Computed values

r2SCAN predicts that a neutral fluorine-site vacancy (V_F) in orthorhombic YF3 (8d (0.17, 0.56, 0.88), F-rich chemical potentials) has an unrelaxed formation energy E_f of 6.86 eV and a net moment change of 1 μ_B.
r2SCAN gives a neutral nickel-site vacancy (V_Ni) in SrNi5P3 (Cmcm) (lattice site 4a (0 0 0), μ_Ni at the Ni-rich limit) an unrelaxed formation energy E_f of 1.12 eV and a net moment change of 0.0 μ_B.
r2SCAN gives a neutral Mn vacancy in L12 Mn3Ge (Pm-3m) (Mn-rich) an unrelaxed formation energy E_f of 1.16 eV and a net moment change of 2.4 μ_B.
r2SCAN gives a neutral lithium-site vacancy (V_Li) in LiBC4N4 (P-43m) (Li-rich chemical potentials) an unrelaxed formation energy E_f of 8.15 eV and a net moment change of 1 μ_B.
r2SCAN predicts that a neutral zinc-site vacancy (V_Zn) in LaZnGa (P6_3/mmc) (Zn-rich chemical potentials) (remark: Another defect let the crystal relax to a form that is 20 meV per atom lower, so the crystal is unstable at 0 K, and these numbers are for the undistorted form) has an unrelaxed formation energy E_f of 1.54 eV.
r2SCAN predicts that a neutral oxygen-site vacancy (V_O) in Sr(NO3)2 (Pa-3) (O-rich chemical potentials) has an unrelaxed formation energy E_f of 1.60 eV and a net moment change of 0.0 μ_B.
r2SCAN gives a neutral Rh vacancy in BaRh2Si2 (P21/c) (site 4e at 0.14 0.67 0.67, Rh-rich) an unrelaxed formation energy E_f of 2.91 eV and a net moment change of 0.0 μ_B.
r2SCAN+rVV10 gives a neutral potassium-site vacancy (V_K) in K4NdDy3Te8 (R-3m) (Wyckoff 9e, x = 0.5, y = 0, z = 0, potassium-rich growth conditions) an unrelaxed formation energy E_f of 3.22 eV.